Calculated properties

Task: estimate the HISS result for MoPt2-type CrNi2 (No. 71).
Answer: density of states N(E) averaged over approximately E_F ± 0.2 eV 0.472 states/eV per atom and average Fermi velocity 5.543 10⁵ m/s

Task: estimate the GGA-PBEsol result for V2Al (No. 139).
Answer: density of states N(E) averaged over approximately E_F ± 0.2 eV 0.895 states/eV per atom, average Fermi velocity 2.822 10⁵ m/s, Hill shear modulus 98.72 GPa, aggregate Young's modulus Y (VRH) 245.5 GPa, elastic stiffness c11 256.4 GPa and elastic stiffness c12 135.9 GPa

Task: estimate the HSE result for CdO (Pm-3m).
Answer: density of states N(E) averaged over approximately E_F ± 0.2 eV 0.175 states/eV per atom and average Fermi velocity 1.414 10⁵ m/s

Task: estimate the BLYP result for TiNb2MoN4 (No. 156).
Answer: density of states N(E) averaged over approximately E_F ± 0.2 eV 0.469 states/eV per atom